Simulation summary

Formula	Space group	System	Functional	Result
sodium uranium oxide (Na2UO4)	Pbam	holes	r2SCAN+SOC	300 K Seebeck coefficient when doped to 1e+18 carriers per cubic centimeter 658 uV/K; 300 K Seebeck coefficient when doped to 1e+19 carriers per cubic centimeter 460 uV/K; 300 K Seebeck coefficient when doped to 1e+20 carriers per cubic centimeter 266 uV/K; 300 K Seebeck coefficient when doped to 1e+21 carriers per cubic centimeter 96 uV/K
lanthanum rhodium silicide (LaRhSi2)	R-3m	-	r2SCAN meta-GGA	shear modulus G 40.9 GPa; E-modulus 111 GPa; Poisson's ratio 0.35; volumetric mass density 6.38 g/cm³; bulk modulus B 119 GPa; universal elastic anisotropy (AU) 5.8